With r²SCAN, we obtain for Ca2Sc2Ge2O (I4/mmm) a number of 3d electrons per scandium atom in filled states of 1.7, a band center ε_3d − EF of occupied Sc states of -2.98 eV, a number of 4s electrons per germanium atom in filled states of 1.6, a band center ε_4s − EF of occupied Ge states of -8.27 eV, a number of 4p electrons per germanium atom in filled states of 3.9 and a band center ε_4p − EF of occupied Ge states of -1.87 eV.